Computed values

Formula; Space group; Case; Functional; Remark; Result
C12H18CdN10O10P2; P-1; -; r2SCAN+rVV10; -; "electron mass (at 25° from the normal to the bc plane) 5.1 m_e; electron mass (at 15° from b) 10 m_e"
LaMgCo2Ge2 (lanthanum magnesium cobalt germanide); P4mm; -; r²SCAN; -; "quadrupole coupling size (Mg) 0.261 MHz; highest NQR line (Mg) 0.078 MHz; field gradient Vzz (Co) 1.55 ×10²¹ V/m²; field gradient's asymmetry (Co) 0.30; quadrupole coupling size (Co) 15.7 MHz; highest NQR line (Co) 3.34 MHz"
AsSe2; C2; Br substitutional on Se (Br_Se), 4c site at fractional coordinates (0.17, 0.79, 0.85), growth optimized for forming this defect; r2SCAN+rVV10 with HSE06 band edges; -; formation energy with Fermi level in mid gap 1.34 eV
AgAuGa2O4 (silver gold gallium oxide); P-6m2; -; r2SCAN shifted to the HSE06 gap; -; "calculated onset above band gap 2.19 eV; onset of direct absorption at 10 per μm 3.38 eV; direct absorption at 589 nm 0.00 per μm; efficiency of an ideal solar cell 0.5 μm thick by direct absorption 0.8 %"
Bi2MnF8; C2/m; -; r2SCAN+U; -; "electron mass (along b) 0.66 m_e; electron mass (at 3° from the normal to the ab plane) 0.67 m_e; electron mass (at 3° from a) 1.6 m_e"
ordered Mg0.5Hg0.5Te; I-42d; Te-on-Hg antisite defect (Te_Hg); r2SCAN+rVV10 with HSE06 band edges; further charges may be stable; "transition level above valence band (+2/+1) 0.29 eV; transition level below conduction band (+2/+1) 1.34 eV; transition level above valence band (+1/0) 0.53 eV; transition level below conduction band (+1/0) 1.10 eV; transition level above valence band (0/-2) 1.24 eV; transition level below conduction band (0/-2) 0.40 eV"
ordered Hf0.5Ti0.5O2; I41/a; conduction electrons; HSE06 + SOC; -; "highest power factor over relaxation time (300 K) 22 ×10¹⁰ W/(m K² s); highest power factor over relaxation time (600 K) 38 ×10¹⁰ W/(m K² s); highest power factor over relaxation time (900 K) 42 ×10¹⁰ W/(m K² s)"
Ag2AsBa2P; P-6m2; at a temperature of 600 K; r2SCAN+rVV10; -; "frequency below which heat is carried (50%) 49 cm-1; frequency below which heat is carried (90%) 93 cm-1"
LaAu2Al intermetallic; R-3m; -; r²SCAN; -; volume 22.7 Å³ per atom
PtO2(110) [Pnnm] on top of In2Si2O7(010) [C2/m]; -; -; r2SCAN+rVV10; -; "work of separation 1.07 J/m²; shortest distance across 1.96 Å; interface dipole 1.71 eV"
Cu3AsSeS3; Aem2; -; vdW-DF2; doubtful: it includes the strain energy of another functional's geometry; formation energy -0.16 eV per atom
Al2Se3 (aluminium selenide); Cc; Ti substitutional on Al (Ti_Al), on the 4a site, fractional coordinates 0, 0.07, 0; r2SCAN with HSE06 band edges; -; "unpaired electrons (charge +1) 0.00; unpaired electrons (charge 0) 1; unpaired electrons (charge -1) 2"